Formula  Space group  Functional  Remark  Result
Co₂Ni₄Pt₃  C2/m, no. 12  SOGGA11  -  unit-cell volume 236.6 Å³; number of atoms in the cell 18
LaPdAl  Pnma, no. 62  DFT (r2SCAN)  -  unit-cell volume 263.9 Å³; number of atoms in the cell 12
UAuSb2  P4/nmm  DFT (PBEsol)  -  unit-cell volume (Z = 2) 182.2 Å³
Cr₂InGaO₆  Pm, no. 6  DFT (PBEsol)  doubtful: the cells may differ in a second way, such as a distortion that only some of them made, so their differences needn't come from the stated change  unit-cell volume 107.3 Å³; number of formula units Z 1
Y₂Mo₃Sn₄  Immm, no. 71  DFT (r2SCAN)  -  unit-cell volume (Z = 4) 821.5 Å³; volume per atom 22.82 Å³
Hf₂Ni₂AlSb  I4̄2d, no. 122  DFT (r2SCAN)  -  unit-cell volume (24 atoms) 428.6 Å³
In₄AlP₅  R3m, no. 160  PET-OMAD-S (machine-learned potential)  -  unit-cell volume (hexagonal axes, 30 atoms) 730.7 Å³
HfSi2N4  R3m  DFT (PBEsol)  -  unit-cell volume (hexagonal axes, Z = 6) 425.1 Å³
MgZn₄O₅  P6₃mc, no. 186  DFT (PBEsol)  -  unit-cell volume 237.2 Å³; number of formula units Z 2
YRu3AlSn  P6/mmm  DFT (r2SCAN)  -  unit-cell volume 216.8 Å³; number of formula units Z 2
Tm₃NiGe₄  R3, no. 146  DFT (PBE)  -  unit-cell volume (hexagonal axes, Z = 3) 494.9 Å³
ScSF  P6₃/mmc, no. 194  DFT (PBEsol)  -  unit-cell volume (6 atoms) 85.02 Å³; volume per atom 14.17 Å³
SrPtZn  Pnma, no. 62  DFT (r2SCAN)  -  unit-cell volume (Z = 4) 261.0 Å³
CsGa(SeO4)2  P-3  DFT (r2SCAN)  -  unit-cell volume 195.6 Å³; number of formula units Z 1
LuMn₂Ge₂  I4/mmm, no. 139  DFT (r2SCAN)  -  unit-cell volume (Z = 2) 175.3 Å³; volume per atom 17.53 Å³
Al₂TeSe  P4/mmm, no. 123  DFT-LDA  -  unit-cell volume 82.89 Å³; number of formula units Z 1
Sc₂Pd₃Sn  P3̄m1, no. 164  DFT (r2SCAN)  -  unit-cell volume 211.8 Å³; number of atoms in the cell 12
LaZn  Pm3̄m, no. 221  DFT (PBEsol)  -  unit-cell volume (2 atoms) 50.40 Å³; volume per atom 25.20 Å³
Ga₃AlP₄  Amm2, no. 38  DFT (PBE)  -  unit-cell volume 334.0 Å³; number of atoms in the cell 16; volume per atom 20.88 Å³
LaScSe3  Pnma  hybrid DFT (HSE06)  -  unit-cell volume (20 atoms) 516.2 Å³
SnSi₇C₂  Imm2, no. 44  GFN1-xTB (tight binding)  doubtful: it relaxed to a cell whose proportions differ from the given one's by over 8%  unit-cell volume 323.6 Å³; number of formula units Z 2; volume per atom 16.18 Å³
Pb₂ZrHfO₆  R3m, no. 160  MACE-MPA-0 (machine-learned potential)  -  unit-cell volume (hexagonal axes, 30 atoms) 449.8 Å³; volume per atom 14.99 Å³
Lu₂GeSe  R3̄m, no. 166  DFT (r2SCAN)  -  unit-cell volume (hexagonal axes) 279.8 Å³; number of atoms in the cell 12; volume per atom 23.31 Å³
LaAc3Al4O12  P4/mmm  hybrid DFT (HSE06)  -  unit-cell volume 225.0 Å³; number of formula units Z 1